Computed values

C12H6N4O2S2 in P2_1/c by r2SCAN+rVV10 → electron band mass 5.50 m_e
LiNb3O8 in P2_1/c, Mo_Nb defect by r2SCAN, against HSE06's band edges → donor ionization energy 1.14 eV, acceptor level above the VBM 3.90 eV, energy separation between the deepest defect level and the nearest band edge 1.14 eV, defect-related photoluminescence (PL) peak energy 2.60 eV, classical carrier capture barrier ΔE_b 1.86 eV